Ba$_{2}$Au$_{3}$InSn$_{4}$ in P$\bar{4}$m2, tetragonal was studied in r2SCAN, where its n(Ba 5p) per atom summed over filled states equals 6.0, its DOS-weighted average of E − E$_{F}$ over occupied Ba 5p states equals -13.87 eV, its n(Au 5d) per atom summed over filled states equals 9.7, its DOS-weighted average of E − E$_{F}$ over occupied Au 5d states equals -4.81 eV, its n(In 5s) per atom summed over filled states equals 1.2 and its DOS-weighted average of E − E$_{F}$ over occupied In 5s states equals -5.93 eV.
CsCl-type TiRe(110)/body-centered cubic W(110) was studied in r²SCAN+rVV10, where its work of separation per unit area equals 7.39 J/m², its shortest distance across the interface equals 2.64 Å and its Φ(TiRe) − Φ(W) equals -0.218 eV.
ZnHfN2 in P3m1 (temperature: 300, grain: 20, mass of: Hf, mass: 91.2) was studied in Boltzmann equation in r²SCAN, with Hf's mass set to 91.2, where its κ$_{l}$,avg (T = 300 K, grain size 20 nm, BTE/r2SCAN, mass of one species altered) equals 4.35 W/(m·K).
Within r²SCAN+rVV10, Nb$_{2}$PtSe$_{2}$S$_{4}$ in C2/m, monoclinic is found to have a bulk modulus B$_{0}$ of 44 GPa.